First-principles data

Crystal & Space group & Case & Theory & Remark & Result \\
\hline
Ag$_{2}$PdAu$_{9}$ & No. 12 & - & WC & doubtful: it includes the strain energy of another functional's geometry & formation energy -0.06 eV atom⁻¹ \\
PtSnS & Pca21 & (120) surface, ending in Pt over Sn2S2 & r2SCAN meta-GGA & - & perpendicular relaxation of the outermost platinum atoms away from the slab's central plane -0.26 Å \\
TiSi$_{2}$O$_{6}$ & No. 15 & Nd replacing Ti & r²SCAN with HSE06 band edges & further charges may be stable; 4f levels left out & acceptor ionization energy (0/-) 1.77 eV; (0/-) defect level below the bottom of the conduction band 3.44 eV \\
Cd(C$_{4}$H$_{3}$N$_{2}$Cl)$_{2}$(SCN)$_{2}$ & No. 2 & - & r²SCAN+rVV10 & - & elastic constant C$_{11}$ 27.6 GPa; elastic constant C$_{12}$ 6.6 GPa; elastic constant C$_{13}$ 10.7 GPa; elastic constant C$_{22}$ 16.9 GPa; elastic constant C$_{23}$ 10.3 GPa; elastic constant C$_{33}$ 25.2 GPa \\
Ru$_{2}$Pt & No. 189 & - & HISS & - & theoretical electronic band gap 0.00 eV \\
K$_{2}$AgPdF$_{6}$ & No. 225 & - & r2SCAN meta-GGA & - & mean Bader atomic volume of potassium 20.5 Å³; mean Bader atomic volume of silver 15.7 Å³; mean Bader atomic volume of palladium 12.7 Å³; mean Bader atomic volume of fluorine 15.0 Å³ \\
C$_{10}$H$_{10}$Cl$_{4}$N$_{2}$Pt & No. 12 & P = 1.5 GPa & r²SCAN+D3(BJ) & doubtful & hole eff. mass (directional harmonic avg.) 4.868 mₑ \\
SeI$_{2}$ & No. 227 & - & r²SCAN+rVV10 & - & nearest-neighbour Se–I distance 2.75 Å \\
ordered Mo$_{0.5}$W$_{0.5}$CrNi & No. 44 & 1/1 superlattice & AM05 & - & electronic DOS in a window of about ±0.4 eV centered on the Fermi energy 1.125 states/eV per atom \\
Ta$_{7}$Nb$_{2}$ & No. 164 & - & r2SCAN meta-GGA & - & modulus of rigidity 61.8 GPa; Young's modulus (Y) 168 GPa; Poisson ratio 0.36; density 14.9 g cm⁻³; K 197 GPa; universal elastic anisotropy index 0.01 \\
Hf2OF5 & Immm & - & BEEF-vdW & - & cell volume per atom 17.7 Å³/atom \\
Ba4Pt & P2/m & - & r²SCAN+rVV10 & - & saturation magnetic polarisation J$_{s}$ 0.019 T; spin polarization of the density of states at the Fermi level 11 % \\
La3CuGeS7 & P63 & - & r2SCAN meta-GGA & - & germanium 4s band centre (filled states only, valence band top at zero) -10.21 eV; germanium 4p occupation number per atom 2.2; sulfur 3p occupation number per atom 4.7; sulfur 3p band centre (filled states only, valence band top at zero) -2.41 eV \\
BaNi$_{2}$Sb$_{2}$ & No. 12 & - & r2SCAN meta-GGA & - & bulk modulus K 54 GPa \\
Cd3InAlS6 & R3m & on the lattice of Zn3InAlS6 & PET-OMat-S+D3(BJ) (machine-learned potential) & without LO-TO splitting & highest Γ-point phonon frequency 439 cm⁻¹ \\
FrBiSe$_{2}$ & No. 166 & - & r²SCAN+rVV10 & - & VB1–VB2 splitting 0.42 eV \\
NiCu$_{2}$ & No. 63 & - & r2SCAN meta-GGA & - & nickel 3d occupation number per atom 9.0; normalized first moment of the occupied Ni 3d projected density of states about E$_{F}$ -1.44 eV; copper 3d occupation number per atom 9.8; normalized first moment of the occupied Cu 3d projected density of states about E$_{F}$ -2.95 eV \\
HfGeSe & No. 129 & positive charge carriers (holes) & HSE06+SOC & - & (S²σ/τ)_max at T = 300 K 70 ×10¹⁰ W/(m K² s) \\
CH$_{7}$F$_{5}$N$_{4}$Zr & No. 62 & - & HSE06 hybrid DFT & - & theoretical electronic band gap 6.11 eV \\
TbZn(110)/LuPd(110) interface & - & - & r²SCAN+rVV10 & - & ideal work of separation 2.75 J m-2; closest atomic contact across the interface 3.00 Å; contact potential difference Φ(film) − Φ(substrate) 0.131 eV \\
Ir(111) on TiO2(100) (rutile structure) & - & - & r²SCAN+rVV10 & - & interfacial separation 1.84 Å \\
ErCuPb & No. 186 & - & r2SCAN meta-GGA & - & unscreened plasma frequency 2.13 eV; Fermi velocity v$_{F}$ (rms) 5.68 ×10⁵ m/s; resistivity–mean free path product (ρλ) 67.7 ×10⁻¹⁶ Ω m²; minimum plasma frequency 1.44 eV; maximum plasma energy ħω_p 2.40 eV; electrical resistivity times electron mean free path (ρ·λ) for transport along the best axis 55.2 ×10⁻¹⁶ Ω m² \\
Ba$_{2}$LuRuO$_{6}$ & No. 225 & - & r2SCAN meta-GGA & - & mean Bader atomic volume of barium 22.0 Å³; mean Bader atomic volume of lutetium 11.2 Å³; mean Bader atomic volume of ruthenium 9.6 Å³; mean Bader atomic volume of oxygen 12.9 Å³ \\
Hf0.65Zr0.19Y0.11Ti0.05O1.94 glass & - & - & r²SCAN+rVV10 & a learned potential made the glass & density 8.035 g cm⁻³; Young's modulus (Y) 141.213 GPa; average number of nearest neighbors per cation 6.498; bond length averaged over all bonds 2.132 Å; formation energy -3.711 eV atom⁻¹ \\
CdHg3F8 & Pm & - & PBEsol+D3(BJ) & - & electron band mass 0.25 mₑ \\
NiSbAs & No. 31 & - & r2SCAN meta-GGA & - & N_3d(E$_{F}$) of Ni in states/(eV·Ni atom) 0.47; N_5s(E$_{F}$) of Sb in states/(eV·Sb atom) 0.078; N_5p(E$_{F}$) of Sb in states/(eV·Sb atom) 0.30; N_4s(E$_{F}$) of As in states/(eV·As atom) 0.056; N_4p(E$_{F}$) of As in states/(eV·As atom) 0.34 \\
hexagonal La2O3 & P-3m1 & Al on La's site next to a vacancy of La & r2SCAN meta-GGA & the host may rearrange around Al_La–v_La(0); the host may rearrange around Al_La–v_La(-1); Al_La–v_La can rearrange into a lower defect & acceptor ionization energy (0/-) 0.41 eV \\
AgMgGaSe$_{3}$ & No. 8 & - & r²SCAN+rVV10 & - & max. principal κ$_{L}$ (300 K, BTE, r2SCAN) 2.05 W m⁻¹ K⁻¹ \\
Cs$_{3}$NbSe$_{4}$ & No. 62 & at T = 300 K & r²SCAN+rVV10 & - & median mean free path of heat carriers 2.3 nm; v$_{median}$ of heat-carrying phonons 0.88 km/s; median lifetime of the phonons responsible for heat conduction 2.9 ps \\
Sc$_{5}$SbSe$_{4}$ & No. 71 & - & r2SCAN meta-GGA & - & scandium 3d occupation number per atom 1.9; normalized first moment of the occupied Sc 3d projected density of states about E$_{F}$ -3.17 eV; antimony 5s occupation number per atom 1.6; normalized first moment of the occupied Sb 5s projected density of states about E$_{F}$ -10.36 eV; antimony 5p occupation number per atom 4.0; normalized first moment of the occupied Sb 5p projected density of states about E$_{F}$ -3.27 eV \\
SiICl$_{2}$ & No. 2 & - & rev-vdW-DF2 & - & magnetization M 0.00 μ_B/atom \\
Sc$_{6}$Bi$_{2}$SbSe$_{3}$ & No. 12 & - & HSE06 hybrid DFT & - & electronic DOS in a window of about ±0.4 eV centered on the Fermi energy 0.399 states/eV per atom \\